DFT results

Cu2ScCrO4 (space group P-3m1) by r2SCAN+U → dω_max/dP 5.5 cm-1/GPa, Gruneisen parameter of the highest phonon mode 1.14, minimum mode Grüneisen parameter for frequencies at or above 50 cm-1 -3.1, B 153 GPa
zinc-blende indium phosphide, tantalum at the indium position by r2SCAN+rVV10 with HSE06 band edges → spectral width of the emission at T = 300 K (e⁻ capture, initial q = +2) 0.21 eV
Rb3NaCd2F9 (space group P-3m1, No. 164) by HSE06 → theoretical single-spin-channel band gap 6.87 eV
alpha-quartz germanium dioxide (space group P3121, No. 152), vacancy-hydrogen pair (Vac_Ge–H_i) by PBE0 (remark: v_Ge–H_i can rearrange into a lower defect) → ε(0/-) − E_v 3.43 eV
Ta3Nb4 (space group I4/mmm, No. 139) by GGA-PBEsol → lowest zone-center optical phonon frequency (negative if imaginary) 39.32 cm⁻¹
SnNb3S6 (space group P6322), holes by HSE06 + SOC → Seebeck coefficient at 900 K and a carrier concentration of 1e+18 cm⁻³ 33 μV/K, Seebeck coefficient at 900 K and a carrier concentration of 1e+19 cm⁻³ 33 μV/K, Seebeck coefficient at 900 K and a carrier concentration of 1e+20 cm⁻³ 33 μV/K, Seebeck coefficient at 900 K and a carrier concentration of 1e+21 cm⁻³ 26 μV/K
AlWReO8 (space group P3m1, No. 156) by r2SCAN+rVV10 shifted to the HSE06 gap → E_onset (direct absorption, α = 1/μm) 4.62 eV, theoretical offset of the absorption onset above the band gap 0.06 eV, E_onset (direct absorption, α = 10/μm) 5.01 eV, optical absorption coefficient for vertical transitions at a wavelength of 589 nm 0.00 per μm, ideal solar cell efficiency for a 0.5 μm thick absorber with direct absorption only 0.0 %
Ba2MnO3F (space group P4/nmm, No. 129) by r2SCAN+U → lattice vibrational free energy at 50 K 43 meV atom⁻¹, lattice vibrational free energy at 100 K 40 meV atom⁻¹, lattice vibrational free energy at 200 K 26 meV atom⁻¹, lattice vibrational free energy at 298 K 2 meV atom⁻¹, lattice vibrational free energy at 600 K -112 meV atom⁻¹, lattice vibrational free energy at 1000 K -322 meV atom⁻¹